DFT results

formula, space group, functional, cell volume V (Z = 2) [Å³], volume per atom [Å³]
trigonal Zn2Mn2Nb2O9, "P-3c1, no. 165", r2SCAN, 335.7, 11.19